Simulation summary

BaPdNp2S4 (Cmcm)
functional: DFT (r2SCAN)
conduction-band density-of-states effective mass: 1.0 m_0
effective density of states in the conduction band at room temperature: 2.6e+19 cm⁻³
separation between the lowest conduction band and the next one of the same spin: 0.38 eV
effective mass of holes: 1.6 m_0
density of states effective mass of holes: 1.5 m_0
N_V (300 K): 4.8e+19 cm⁻³

C16H16Au2Cl4CuN10 (C2/m)
functional: r2SCAN+rVV10
conduction-band density-of-states effective mass: 14 m_0
effective density of states in the conduction band at room temperature: 1.3e+21 cm⁻³
separation between the lowest conduction band and the next one of the same spin: 0.48 eV
effective mass of holes: 18 m_0
density of states effective mass of holes: 11 m_0
N_V (300 K): 9.7e+20 cm⁻³

TlIn4Br5 (Immm)
functional: r2SCAN+rVV10
conduction-band density-of-states effective mass: 0.68 m_0
effective density of states in the conduction band at room temperature: 1.4e+19 cm⁻³
energy separation to the next conduction band: 0.34 eV
effective mass of holes: 0.36 m_0
density of states effective mass of holes: 0.69 m_0
N_V (300 K): 1.4e+19 cm⁻³

C12H10N2 (Pc)
functional: r2SCAN+rVV10
conduction-band density-of-states effective mass: 2.0 m_0
effective density of states in the conduction band at room temperature: 7.2e+19 cm⁻³
energy separation to the next conduction band: 0.00 eV
effective mass of holes: 4.5 m_0
density of states effective mass of holes: 4.3 m_0
N_V (300 K): 2.2e+20 cm⁻³